r2SCAN predicts that KUS₃ (P6₃/mmc) has a modulus of rigidity (G) of 12 GPa and a Young's modulus E of 31 GPa. HSE06+D3(BJ) gives HfPt₂SSe₅ (P3m1) (remark: doubtful: it includes the strain energy of another functional's geometry) an E_f of -0.8 eV per atom. HSE06 predicts that C₁₂H₂₄N₂O₆S₂V (P1) has a maximum absolute local magnetic moment on V (atomic-sphere integration) of 0.71 Bohr magnetons and a maximum absolute local magnetic moment on O (atomic-sphere integration) of 0.11 Bohr magnetons. r2SCAN predicts that Hf₆PdSn₂ (P-62m) has a hyperbolic window width of 0.00 eV and an average interband ε₂ between 800 and 2500 nm of 25. PBEsol predicts that Hf₂ZrMoSi₂ (Fmm2) has a lowest ω_opt(Γ) (< 0 if imaginary) of 112.0 cm^-1, an EPC constant λ of 0.441 and a mean free path of electrons at 300 K of 3.966 nm. LDA predicts that HfCo₃ (Pm-3m) (remark: doubtful) has an average volume per atom of 12 Å3/atom. r2SCAN predicts that Ca₂La₃Sn₄ (P2₁/c) has a ρ × λ (worst axis) of 126 ×10⁻¹⁶ Ω m² and a transport spin polarisation of 74 %. r2SCAN predicts that Ta₂Co₃P (P6₃/mmc) has an unscreened Drude plasma energy of 3.03 eV, a smallest eigenvalue of the unscreened plasma frequency tensor of 2.46 eV, a ħω of the lowest plasmon of 22.93 eV, a plasmonic FOM (−Re ε/Im ε) at 633 nm of 0.15, a solar-weighted absorptance of an optically thick sample of 40 % and a T_lum (film thickness 10 nm) of 23 %. HSE06 gives Au on Ta's site in amorphous Ta2O5 (mean over sites) (remark: this method failed its lab check; a learned potential made the glass) a charge-state transition level (-/0) referenced to the VBM of 2.08 eV, a charge-state transition level (-/0) under the CBM of 2.80 eV, a charge-state transition level (2-/-) referenced to the VBM of 1.57 eV, a charge-state transition level (2-/-) under the CBM of 3.31 eV, a charge-state transition level (3-/2-) referenced to the VBM of 3.21 eV and a charge-state transition level (3-/2-) under the CBM of 1.67 eV. r2SCAN predicts that TiTa2Rh3 (Cmmm) has a Ti-site Vzz of 0.86 ×10²¹ V/m², an EFG asymmetry (Ti) of 0.13, an unsigned quadrupole coupling constant (QCC) of Ti of 5.14 MHz and a highest NQR transition frequency for Ti of 1.10 MHz. LDA gives MgTiPdIn (P4mm) a theoretical energy gap of 0.0 eV. LDA predicts that Ta₂Se₃Te (P-6m2) has a mean density of states in a window of roughly ±0.4 eV centred on EF of 0.752 states/eV per atom. rigid-ion Morse (force field) predicts that Mg2ZrTiO6 (R3) (+2.4% biaxial strain in the (11-20) plane) has an E_strain of 12.91 meV/atom and a direction-averaged in-plane stress σip (positive for tension) of 7.541 GPa. r2SCAN gives V₂O₅ (vanadium pentoxide) (Fdd2) a V–O nearest-neighbor distance of 1.57 Å. r2SCAN gives Mn₂FeAl (P4/mmm) (remark: doubtful: it relaxed to a cell whose proportions differ from the given one's by over 8%) a mean density of states in a window of roughly ±0.2 eV centred on EF of 0.476 states/eV per atom, an average electron speed at the Fermi level of 3.120 10⁵ m/s, a spin polarization ratio near the Fermi energy of -58.92 %, a GH of 73.57 GPa, a Hill-averaged Young's modulus of 185.8 GPa and a c11 of 177.0 GPa. r2SCAN+rVV10 gives Sb2SiSe7 (P1) an E_f of -0.3 eV per atom.